Ni6Au3ZnCu2 (C2/m)
functional: PBEsol+DMFT
electronic specific heat coefficient: 82.60 mJ/(mol K²)

NbMo3Se7Te (P3m1)
functional: PBEsol+DMFT
electronic specific heat coefficient: 8.05 mJ/(mol K²)

Ta4TiAl3 (Fmmm)
functional: PBEsol+DMFT
electronic specific heat coefficient: 19.712 mJ/(mol K²)

Zn2Co3Nb2 (R-3m), (0001) surface, film thickness 12.6 Å
functional: PBEsol+DMFT
electronic specific heat coefficient: 14.693 mJ/(mol K²)